{"formula": "NiTi3O8", "sg": "Cmmm", "case": "(100) surface, on: anion, u: Ni 0.5", "xc": "r2SCAN+U with 0.5 eV on Ni", "E_ads(H) on an anion [eV]": -2.67}
{"formula": "orthorhombic Y2Mo3O12", "sg": "Pba2, No. 32", "case": "(0 0 1)-oriented surface", "xc": "r2SCAN+U", "E_ads(H) on an anion [eV]": 0.13}